compound; space group; theory; remark; result
Mg2ZrSO3; Cm; r²SCAN; -; "volume of the conventional unit cell 209.0 Å³; number of atoms in the cell 14; volume per atom 14.93 Å³"
VIrRhCo; Pmmm; AM05; -; "volume of the conventional unit cell 49.72 Å³; number of atoms in the cell 4; volume per atom 12.43 Å³"
Ac3BiO7; Cmcm; HSE; -; "volume of the conventional unit cell 755.5 Å³; number of atoms in the cell 44; volume per atom 17.17 Å³"
low cristobalite (silica); -; Vashishta (force field); -; volume of the conventional unit cell (Z = 4) 162.6 Å³
Lu2Ni3Zn14; R-3m; r²SCAN; -; "volume of the conventional unit cell (hexagonal axes) 821.4 Å³; number of atoms in the cell 57; volume per atom 14.41 Å³"
B20-type rhodium germanide; -; MACE-MPA-0 (machine-learned potential); -; "volume of the conventional unit cell 120.4 Å³; number of formula units Z 4; volume per atom 15.04 Å³"
BiSbS3; Cm; PBE+D3(BJ); -; "volume of the conventional unit cell 738.2 Å³; number of formula units Z 6"
Mn2Se3; R-3; GGA-PBEsol; -; "volume of the conventional unit cell (hexagonal axes) 526.3 Å³; number of atoms in the cell 30; volume per atom 17.54 Å³"
copper germanium sulfide (Cu2GeS3); Cmc21; SevenNet-0 (machine-learned potential); -; volume of the conventional unit cell (24 atoms) 451.3 Å³
Mn3Fe2Pd; P3m1; GGA-PBEsol; "not the ground state; doubtful"; "volume of the conventional unit cell (6 atoms) 66.70 Å³; volume per atom 11.12 Å³"
AlB2Sb2P; P3m1; MACE-MPA-0 (machine-learned potential); -; "volume of the conventional unit cell 223.6 Å³; number of atoms in the cell 12"
MgAs2O6; P-31m; r²SCAN; -; "volume of the conventional unit cell 89.63 Å³; number of formula units Z 1"
SrNiGa3; I4mm; r²SCAN+rVV10; -; "volume of the conventional unit cell 188.5 Å³; number of atoms in the cell 10"
Tm2Ni3Si5; Ibam; r²SCAN; -; "volume of the conventional unit cell 580.0 Å³; number of atoms in the cell 40"
VMoGe3As; Cm; MACE-MPA-0 (machine-learned potential); -; "volume of the conventional unit cell 367.5 Å³; number of formula units Z 4"
LiHSe; Cc; GGA-PBEsol; -; "volume of the conventional unit cell (12 atoms) 209.7 Å³; volume per atom 17.47 Å³"
YCuCoP2; I-4m2; GGA-PBE; -; volume of the conventional unit cell (10 atoms) 144.7 Å³
AuAg7InPb; Pm; MACE-MPA-0 (machine-learned potential); -; "volume of the conventional unit cell (10 atoms) 201.1 Å³; volume per atom 20.11 Å³"
Cu2CdGeS2Te2; Fmm2; r²SCAN; -; "volume of the conventional unit cell 766.6 Å³; number of formula units Z 4"
WMoN2; P-3m1; SevenNet-l3i5 (machine-learned potential); -; "volume of the conventional unit cell 41.18 Å³; number of atoms in the cell 4; volume per atom 10.30 Å³"
Ga5Ge; Cmmm; r²SCAN; -; volume of the conventional unit cell (Z = 2) 217.8 Å³
Ca2B2S5; C2/c; HSE; -; volume of the conventional unit cell (72 atoms) 1364 Å³
Ca3GaN3; P63/m; r²SCAN+rVV10; -; "volume of the conventional unit cell 221.9 Å³; number of atoms in the cell 14"
cubic diamond (carbon); -; LCBOP (force field); -; volume of the conventional unit cell (8 atoms) 45.32 Å³
Pt2PbGe2; P63/mmc; HSE; -; volume of the conventional unit cell (10 atoms) 196.2 Å³
MgTmSn; I4/mmm; GGA-PBEsol; -; "volume of the conventional unit cell (12 atoms) 305.1 Å³; volume per atom 25.42 Å³"
CaReCN; P63mc; GGA-PBE; -; volume of the conventional unit cell (8 atoms) 92.32 Å³
V5Cr; P4/mmm; r²SCAN; -; "volume of the conventional unit cell 77.36 Å³; number of atoms in the cell 6; volume per atom 12.89 Å³"
Rb2Sn2O3; R-3m; GGA-PBE; -; "volume of the conventional unit cell (hexagonal axes) 516.9 Å³; number of atoms in the cell 21"
WRuN2; P3m1; MS-PBEl; -; "volume of the conventional unit cell 45.40 Å³; number of atoms in the cell 4"
Ir2Co3Ag; Pmm2; PET-OMat-S (machine-learned potential); -; volume of the conventional unit cell (Z = 1) 80.29 Å³
Ca2Fe2TaN5; Pnma; r²SCAN; -; "volume of the conventional unit cell 566.8 Å³; number of formula units Z 4"